Formula; Symmetry; Theory; Result
In₆SbAs₅; Cm; PET-MAD-S 1.6 (machine-learned potential); "unit cell volume 717.1 Å³; number of formula units Z 2; volume per atom 29.88 Å³"
Sn₄ZrS₄Se₆; P3m1; DFT (LDA); unit cell volume (Z = 1) 348.0 Å³
YHgNS; R-3m; r²SCAN+D3(BJ); "unit cell volume (hexagonal axes) 473.6 Å³; number of formula units Z 6"
calcite-type MnCO₃; -; MACE-MPA-0 (machine-learned potential); "unit cell volume (hexagonal axes, 30 atoms) 329.6 Å³; volume per atom 10.99 Å³"
Ti3TaCo12; R-3m; EAM (force field); unit cell volume (hexagonal axes, Z = 3) 603.5 Å³
Nb₃Ta₄; I4/mmm; r²SCAN+SOC; unit cell volume (14 atoms) 252.4 Å³
ZrSeS; P2/m; r²SCAN+D3(BJ); "unit cell volume 145.1 Å³; number of formula units Z 2; volume per atom 24.18 Å³"
Cu₂TeSe; P3m1; DFT-PBEsol; "unit cell volume 251.3 Å³; number of atoms in the cell 12"
RhLa₅Te₄; P4̄2m; r²SCAN+rVV10; "unit cell volume 1303 Å³; number of atoms in the cell 40; volume per atom 32.57 Å³"
Sn₃Zn; P6₃/mmc; PBE+D3; unit cell volume (8 atoms) 201.8 Å³
ScCsTe₄; P4/nbm; r²SCAN+rVV10; "unit cell volume (Z = 2) 417.7 Å³; volume per atom 34.81 Å³"
TiFeCoGa; F-43m; vdW-DF2; "unit cell volume (Z = 4) 207.6 Å³; volume per atom 12.97 Å³"
Ga₂CuLaAg; I4̄m2; AM05; unit cell volume (Z = 2) 192.5 Å³
Pb₄GeSe₅; I4; DFT (r2SCAN); "unit cell volume 569.0 Å³; number of atoms in the cell 20"
B3C6PN2; P1; DFT-PBEsol; unit cell volume (12 atoms) 79.20 Å³
Al₂Se₃O₁₂; R3̄; DFT (r2SCAN); "unit cell volume (hexagonal axes) 1332 Å³; number of atoms in the cell 102"
B₆N₃AsP₂; P31m; DFT (LDA); "unit cell volume 105.5 Å³; number of atoms in the cell 12"
SnHfTe₄; P3m1; rev-vdW-DF2; "unit cell volume 190.7 Å³; number of formula units Z 1"
Al₃CoTi₂; P6₃/mmc; GAM; "unit cell volume 175.8 Å³; number of atoms in the cell 12"
FeGaZn₃O₆; R3m; DFT-PBEsol; unit cell volume (hexagonal axes, Z = 3) 357.8 Å³
MoNbN; Pmn2₁; r²SCAN+SOC; "unit cell volume 76.59 Å³; number of atoms in the cell 6"
Au₂Ti₅C₃; R3̄m; DFT (r2SCAN); "unit cell volume (hexagonal axes, Z = 3) 393.9 Å³; volume per atom 13.13 Å³"
MnMgGe; Pnma; DFT (r2SCAN); unit cell volume (Z = 4) 237.5 Å³
Mn3Pt12In; P4/mmm; DFT (r2SCAN); "unit cell volume 244.0 Å³; number of formula units Z 1"